Simulation summary

| Formula | Symmetry | Case | Functional | Remark | Result |
|---|---|---|---|---|---|
| RbAgSnTe3 | P21/m | - | r²SCAN+rVV10 | - | electrons per atom (filled shells, Rb 4p) 6.0; band centre from the Fermi level (filled shells, Rb 4p) -11.55 eV; electrons per atom (filled shells, Ag 4d) 9.9; band centre from the Fermi level (filled shells, Ag 4d) -4.27 eV; electrons per atom (filled shells, Sn 5s) 1.5; band centre from the Fermi level (filled shells, Sn 5s) -7.64 eV |
| K4Ge(P2S6)2 | C2/c | - | r²SCAN-L | - | formation energy -0.75 eV per atom |
| C11H16O6 | P2_1, monoclinic | - | r²SCAN+rVV10 shifted to the HSE06 gap | - | refractive index at 589 nm (at 22° from a) 1.54; refractive index at 589 nm (at 28° from c) 1.57; refractive index at 589 nm (along b) 1.64 |
| NdMoO4Br | P-1, triclinic | Nd on the Mo site (Nd(Mo)), site 2i at 0.27 0.59 0.63 | r²SCAN with HSE06 band edges | further charges may be stable; 4f levels left out | transition level above valence band (-1/-3) 1.45 eV; transition level below conduction band (-1/-3) 1.62 eV |
| Y3Co2Pd | P4/mmm, tetragonal | - | r2SCAN | - | plasma frequency 4.44 eV; rms Fermi velocity 6.26 ×10⁵ m/s; resistivity times mean free path 16.5 ×10⁻¹⁶ Ω m²; lowest plasma frequency 4.20 eV; highest plasma frequency 4.55 eV; resistivity times mean free path along best axis 15.0 ×10⁻¹⁶ Ω m² |
| CoSnTeO6 | P-31c | - | r²SCAN+U | - | Curie Weiss temperature -24 K |
| K2Sc2ZrTe6 | C2/m, monoclinic | - | r²SCAN shifted to the HSE06 gap + SOC | - | refractive index at 589 nm (perpendicular to the ab plane) 2.96; refractive index at 589 nm (along b) 3.53; refractive index at 589 nm (along a) 3.54 |
| (HfO2)0.42(SiO2)0.31(ZrO2)0.27 glass | - | - | r²SCAN+rVV10 | a learned potential made the glass | density 6.143 g/cm³; Young's modulus 117.197 GPa; mean coordination of the cations 5.615; mean bond length 2.006 Å; formation energy -3.441 eV/atom |